DFT results

1. NbVW2S8 [Pmm2]: r2SCAN+rVV10 enthalpy of formation -1.00 eV per atom
2. triclinic Al2Cs2O9P2 [P-1]: r2SCAN enthalpy of formation -2.79 eV per atom
3. orthorhombic Cs2MgSe8Sn3 [P212121]: PBE+D3 enthalpy of formation -0.73 eV per atom
4. monoclinic BMn6P [C2]: r2SCAN enthalpy of formation -0.26 eV per atom
5. schreibersite (Fe3P): BLYP enthalpy of formation -0.21 eV per atom [experimental value: formation enthalpy -164 kJ/mol (298 K)]
6. tetragonal BaGaMg2Ni [P4/mmm]: r2SCAN enthalpy of formation -0.22 eV per atom
7. orthorhombic ordered Hf0.75Zr0.25 [Cmmm]: r2SCAN enthalpy of formation 0.08 eV per atom
8. tetragonal FIPb [P4/nmm]: PBEsol enthalpy of formation -1.59 eV per atom